Simulation summary

Formula & Symmetry & System & Functional & Result \\
\hline
monoclinic SnNbO$_{4}$ & No. 8 & - & r²SCAN shifted to the HSE06 gap & refractive index n (λ → ∞) 2.33; ε$_{∞}$ 5.44; 589 nm refractive index 2.49; long-wavelength birefringence 0.034; birefringence at 589 nm 0.039; optical absorption edge at 1 μm⁻¹ (direct transitions only) 2.34 eV \\
SnSeS & P63mc & - & r²SCAN+rVV10 & modulus of elasticity in shear 22.0 GPa; elastic modulus 54.3 GPa; Poisson coefficient 0.23; mass density 5.17 g/cm³; bulk modulus (K) 25.1 GPa; universal anisotropic index 4.0 \\
La2PtAl & Amm2 & - & DFT (r2SCAN) & real part of the dielectric function at 633 nm -6.1; imaginary part of the dielectric constant at a wavelength of 633 nm 19 \\
rhombohedral Ba$_{2}$ZnSbO$_{6}$ & No. 166 & - & DFT (r2SCAN) & cell volume per atom 14 Å³/atom \\
monoclinic NaAlTi$_{3}$O$_{8}$ & No. 8 & - & DFT (r2SCAN) & mass density 3.82 g/cm³; energy above the convex hull of competing phases 3 meV atom⁻¹; cohesive energy 6.37 eV atom⁻¹ \\
orthorhombic CsVMoF$_{6}$ & No. 74 & - & r²SCAN+U & heat of formation -3.0 eV atom⁻¹ \\
Cmcm ScSi(010) on P6/mmm YGa2(11-20) & - & - & r²SCAN+rVV10 & W$_{sep}$ 1.92 J/m2; minimum interfacial distance 2.71 Å; Φ(ScSi) − Φ(YGa$_{2}$) -1.74 eV \\
monoclinic InNbO$_{4}$ & - & Nb-on-In antisite (NbIn) & r²SCAN with HSE06 band edges & PL FWHM (300 K, hole capture, initial charge +1) 0.55 eV \\
monoclinic LuY$_{3}$O$_{6}$ & No. 5 & substitutional Zr impurity at the Lu site (ZrLu), Wyckoff 2a (0, 0.5, 0), at the chemical potential limit that most favors the defect & r²SCAN with HSE06 band edges & formation energy ΔE$_{f}$ with the Fermi level at the center of the bandgap -1.52 eV \\
monoclinic Ti$_{2}$NbMoSe$_{8}$ & No. 8 & - & r²SCAN+rVV10 & heat of formation -1.0 eV atom⁻¹ \\
ZrNi4Zn & F-43m & - & DFT (r2SCAN) & average linear thermal expansivity at T = 300 K 10.6 ppm/K; mean coefficient of linear thermal expansion from 300 to 1000 K 11.3 ppm/K; mean linear CTE at 300 K (full QHA) 11.2 ppm/K; electronic contribution to the thermal expansion coefficient 0.1 ppm/K; mode-averaged Grüneisen parameter ⟨γ⟩ at T = 300 K 1.88; thermal pressure coefficient γ$_{V}$ at 300 K 5.8 MPa/K \\
tetragonal YNiIn$_{6}$ & No. 123 & - & DFT (r2SCAN) & cell volume per atom 24 Å³/atom \\